DFT results

formula & symmetry & method & remark & formation energy [eV/atom] & experiment \\
\hline
Y$_3$InO & Pm$\bar{3}$m & DFT (PBEsol) & - & -1.5 & - \\
HfAuZn & P$\bar{6}$2m & r2SCAN meta-GGA & - & -0.5 & - \\
Sc$_2$Au$_2$Zn & P4/mbm & r2SCAN meta-GGA & - & -0.7 & - \\
Rb$_3$GdSb$_2$O$_6$ & P$\bar{3}$m1 & r2SCAN meta-GGA & - & -2.1 & - \\
C$_{16}$H$_{16}$O$_5$ & P2$_1$ & r2SCAN+rVV10 & - & -0.3 & - \\
RbHgI$_6$ & C2/m & r2SCAN+rVV10 & - & -0.5 & - \\
ordered MgSe$_{0.25}$Te$_{0.75}$ & R3m & r2SCAN meta-GGA & - & -1.1 & - \\
Cs$_2$NaGdH$_6$ & Fm$\bar{3}$m & r2SCAN meta-GGA & - & -0.3 & - \\
Mg$_3$Mo$_2$WRh$_6$ & Cmmm & r2SCAN meta-GGA & - & -0.3 & - \\
Au$_2$CdGeS$_4$ & Amm2 & SCAN & doubtful: it includes the strain energy of another functional's geometry & -0.2 & - \\
Sr$_3$Mg$_2$CdZn$_3$Sb$_6$ & P3m1 & r2SCAN meta-GGA & - & -0.7 & - \\
Ti$_4$V$_9$Al$_{11}$ & Cmmm & r2SCAN meta-GGA & - & -0.3 & - \\
Hf$_4$C$_2$As & Cmcm & r2SCAN meta-GGA & - & -1.0 & - \\
wurtzite BeO & P63mc & r2SCAN+rVV10 & - & -3.0 & formation enthalpy = -598.73 kJ/mol, or -3.1027 eV/atom (α, 298 K) \\
Y2MgAl & P4/mmm & r2SCAN meta-GGA & - & -0.3 & - \\
LaW$_2$Ge$_2$C & P4/mmm & r2SCAN meta-GGA & - & -0.3 & - \\
NbAuGa & P6$_3$/mmc & DFT (PBEsol) & - & -0.2 & - \\
TiCoB$_3$ & Cmcm & HSE06 hybrid DFT & doubtful: it includes the strain energy of another functional's geometry & -0.7 & - \\
cubic Laves phase SrPd2 & Fd-3m & SevenNet-l3i5 (machine-learned potential) & - & -0.6 & - \\
FeCoB$_2$ & Pmc2$_1$ & r2SCAN meta-GGA & - & -0.2 & - \\
Na$_2$MnSnCl$_6$ & R3 & r2SCAN+U+rVV10 & - & -1.6 & - \\
BaCu$_2$Ge & P6$_3$/mmc & DFT (PBEsol) & - & -0.3 & - \\
Tl2Cr3O12 & Pbcn & r2SCAN meta-GGA & - & -1.5 & - \\
MgZn$_4$Co$_6$O$_{16}$ & Cm & r2SCAN+U & - & -1.3 & - \\
Ti$_3$MoAl$_2$ & P$\bar{3}$m1 & MS-PBEl & - & -0.4 & - \\
Be3Mn4Si3O12S & P-43n & rVV10 & - & -2.4 & - \\
Sr$_2$CuO$_2$Cl$_2$ & I4/mmm & PBE+D3 & - & -2.2 & - \\
Tm$_2$BeSi$_3$ & Fmmm & r2SCAN meta-GGA & - & -0.7 & - \\
Y$_2$Ge$_3$ & Immm & r2SCAN meta-GGA & - & -0.8 & - \\
La$_2$BiO$_5$ & C2 & r2SCAN meta-GGA & - & -2.7 & - \\
Cs$_4$AuInSn$_3$ & Cc & r2SCAN meta-GGA & - & -0.4 & - \\
C$_2$H$_6$Cu & P2$_1$/c & rVV10 & - & 0.1 & - \\